First-principles data

wurtzite gallium nitride, Be_Ga–O_N by HSE06 => binding energy (positive if they attract) (Fermi level at the valence band's top) 0.51 eV, binding energy (positive if they attract) (Fermi level at mid-gap) 0.92 eV, binding energy (positive if they attract) (Fermi level at the conduction band's bottom) 0.92 eV, binding energy (positive if they attract) (between neutral defects) 3.71 eV
monoclinic HfO2 (P21/c), Nb on Hf's site next to Zr on Hf's site by HSE06 => binding energy (positive if they attract) (Fermi level at the host's own trapped hole's level) 0.01 eV, binding energy (positive if they attract) (Fermi level at mid-gap) 0.01 eV, binding energy (positive if they attract) (Fermi level at the conduction band's bottom) -0.08 eV, binding energy (positive if they attract) (between neutral defects) 0.01 eV